Computed values

CuAlTeS (space group Cc), (0 1 0) surface, Al termination above TeS, from the bulk band edges by r2SCAN → surface ionization energy 5.14 eV
strontium aluminate (space group C2), (1 0 0) surface, Al₂O₂ termination above O, from the bulk band edges by HSE06 → surface ionization energy 8.06 eV
Ge₃Te₂Se (space group P3m1), (10-10) surface, GeSe termination above GeTe, from the bulk band edges by HSE06 → surface ionization energy 4.79 eV
Ag₂Ni₂TeO₆ (space group C2/m), (0 0 1) surface, a half-occupied layer of Ag termination above 3 O, from the bulk band edges by HSE06 → surface ionization energy 4.30 eV
spinel ZFO (space group Fd-3m), (3 1 0) surface by r2SCAN → surface ionization energy 5.60 eV
LiInNb₃Cl₉ (space group P-1), (0 0 1) surface, In termination above Cl, from the bulk band edges by r2SCAN → surface ionization energy 5.08 eV
gallium orthoarsenate (space group C222₁), (1 1 0) surface, slab thickness = 5.0 Å by PBEsol+D3(BJ) → surface ionization energy 8.24 eV
AgMg₂GaSe₄ (space group I-42m), (1 0 2) surface by r2SCAN → surface ionization energy 5.85 eV
potassium dichloroiodate(I) (space group C2/c), (0 0 1) surface, slab thickness = 8.7 Å by SG4 → surface ionization energy 6.27 eV
Na₄CoO₄ (space group P-1), (1 0 1) surface, Na termination above NaO, from the bulk band edges by r²SCAN+U → surface ionization energy 4.06 eV
alpha-cristobalite SiO2 (space group P41212), (001) surface, 10.6 Å film by SCAN → surface ionization energy 8.36 eV [measured: SiO2 (amorphous): surface ionisation energy = 9.4 eV]
CsNS2O4F2 (space group P21/c), (10-1) surface, ending in O over N, from the bulk band edges by r2SCAN → surface ionization energy 8.01 eV
C16H26Cu2N4O12 (space group P-1), (001) surface, ending in H over H, H, C, O, HO (out of H2O) and C2H, from the bulk band edges by r²SCAN+rVV10 → surface ionization energy 5.51 eV
hexagonal BTO, (10-12) surface, 2 O termination above a half-occupied layer of Ba₄O₄, Ti and O, from the bulk band edges by HSE06 → surface ionization energy 6.10 eV
Cs₃NaMo₂O₈ (space group P-3m1), (01-11) surface, a half-occupied layer of Cs termination above O, from the bulk band edges by r2SCAN → surface ionization energy 5.37 eV
Cs₃Zr₇BCl₂₀ (space group R-3c), (0001) surface, 5 Cl (out of ZrCl₁₂) termination above 3 Zr, Cs₃BCl₆, Cl, 3 Zr and ZrCl₁₂, from the bulk band edges by r²SCAN+rVV10 → surface ionization energy 5.52 eV